hexagonal Al3 Pd2 U1 in P6/mmm | PBEsol+D3(BJ) (remark: not the ground state) | total magnetic moment per formula unit: 2.13 μB
orthorhombic Bi2 O12 Pb1 Sc2 Sn1 in Cmm2 | r2SCAN+rVV10 | total magnetic moment per formula unit: 0.00 μB
orthorhombic Mn1 Sn4 Te5 in Pmn21 | r2SCAN | total magnetic moment per formula unit: 0.00 μB
orthorhombic Fe1 Pt5 in Cmmm | r2SCAN | total magnetic moment per formula unit: 5.24 μB
hexagonal Er2 Rh1 Si3 in P63/mmc | r2SCAN (remark: 4f moments left out) | total magnetic moment per formula unit: 0.00 μB
BeSiO3 in Cmce | r2SCAN | total magnetic moment per formula unit: 0.00 μB
Fe3Co in Cmmm | LDA | total magnetic moment per formula unit: 9.12 μB
Ti3Nb2Mn5 in R-3m | r2SCAN (remark: the magnetic order is undecided) | total magnetic moment per formula unit: 2.11 μB
trigonal Hf2 K1 N3 in P-3m1 | r2SCAN | total magnetic moment per formula unit: 0.00 μB
tetragonal Co1 Pr1 Sn3 in I4mm | r2SCAN (remark: 4f moments left out) | total magnetic moment per formula unit: 0.00 μB
orthorhombic Na5 Se4 Tl1 in I222 | r2SCAN+rVV10 | total magnetic moment per formula unit: 0.00 μB
orthorhombic In2 Se4 Sr1 in Fddd | HSEsol | total magnetic moment per formula unit: 0.00 μB
tetragonal Nb1 Ni8 in I4/mmm | PBEsol (remark: the magnetic order is undecided) | total magnetic moment per formula unit: 0.91 μB
monoclinic Li3 Mn1 Ni4 O8 in C2/m | PBE+U | total magnetic moment per formula unit: 0.00 μB
rhombohedral Cl6 K2 Rb1 Tb1 in R3 | r2SCAN (remark: 4f moments left out) | total magnetic moment per formula unit: 0.00 μB
trigonal Fe5 La3 O14 Zr1 in P321 | PBE+U (remark: another spin order may be lower) | total magnetic moment per formula unit: 4.99 μB
LaY2Pt3Sb3 in P3m1 | r2SCAN | total magnetic moment per formula unit: 0.00 μB
cubic Cs1 F3 Pd1 in Pm-3m | HSE06 | total magnetic moment per formula unit: 0.00 μB
Cs2AgCuO2 in Imm2 | r2SCAN | total magnetic moment per formula unit: 0.00 μB
tetragonal Al2 Ba3 La2 O11 in I4/mmm | r2SCAN | total magnetic moment per formula unit: 0.00 μB
cubic terbium trihydride | PBE (remark: 4f moments left out) | total magnetic moment per formula unit: 0.00 μB
rhombohedral O4 Ti1 V1 in R-3m | BLYP (remark: another spin order may be lower) | total magnetic moment per formula unit: 1.00 μB
NbS3-HP in P21/m | r2SCAN+rVV10 | total magnetic moment per formula unit: 0.00 μB
orthorhombic F3 Hg1 Tl1 in Cmcm | r2SCAN | total magnetic moment per formula unit: 0.00 μB
MnZnSi in P4/nmm | HISS (remark: not the ground state) | total magnetic moment per formula unit: 3.81 μB
Fe4Co4SiGe3 in Pm | HSE12s (remark: doubtful: the cells may be in different spin or electronic states, so their differences needn't come from the stated change; another spin order may be lower) | total magnetic moment per formula unit: 17.89 μB
cubic Ir1 Li1 Zn2 in Fm-3m | r2SCAN | total magnetic moment per formula unit: 0.00 μB
cubic Co1 Zn1 in Pm-3m | r2SCAN (remark: doubtful) | total magnetic moment per formula unit: 1.07 μB
L12 Ni3Mn in Pm-3m | TPSS | total magnetic moment per formula unit: 4.90 μB
trigonal Cs1 I6 Pu1 V1 in P312 | r2SCAN+U+rVV10 | total magnetic moment per formula unit: 8.00 μB
Heusler ScPt2Sn | PBEsol | total magnetic moment per formula unit: 0.00 μB
L21 MnPd2In | HSE06 | total magnetic moment per formula unit: 4.68 μB